Computed values

[PBEsol] cubic LiBa4Bi3O12 [Im-3m, no. 229]: volume of the unit cell (40 atoms) = 611.9 Å³
[MACE-MPA-0+D3(BJ) (machine-learned potential)] CdHgZn5Te7 [R3m]: unit cell volume (hexagonal axes, 42 atoms) = 1277 Å³
[PET-OMat-S (machine-learned potential)] orthorhombic TaNbW6 [Cmmm, no. 65]: unit cell volume = 265.8 Å³, number of atoms in the cell = 16
[PBEsol] triclinic Mg2CdHgTeSe3 [P1, no. 1]: conventional cell volume (8 atoms) = 230.7 Å³
[PBEsol] zinc-blende ZnSe [F-43m]: cell volume V = 179.3 Å³, number of formula units Z = 4
[PBEsol] monoclinic MgLi2SiSe2S2 [C2, no. 5]: conventional cell volume (Z = 2) = 341.2 Å³, volume per atom = 21.32 Å³
[PBE] trigonal In2GaPAs2 [P3m1, no. 156]: unit cell volume = 160.0 Å³, number of atoms in the cell = 6
[r²SCAN+D4] orthorhombic BiCuTe2 [Pnma, no. 62]: unit cell volume (Z = 4) = 477.8 Å³, volume per atom = 29.86 Å³
[r²SCAN+rVV10] monoclinic C5H6N2OS [P21/c, no. 14]: volume of the conventional unit cell = 593.4 Å³, number of atoms in the cell = 60
[N12] trigonal TiSi4TaC6 [P3m1, no. 156]: cell volume (12 atoms) = 132.5 Å³, volume per atom = 11.04 Å³
[LDA] orthorhombic Se [Cmcm, no. 63]: unit cell volume = 217.3 Å³, number of atoms in the cell = 8
[PET-OMat-S (machine-learned potential)] trigonal W2Ru [P-3m1, no. 164]: unit cell volume (Z = 1) = 46.66 Å³, volume per atom = 15.55 Å³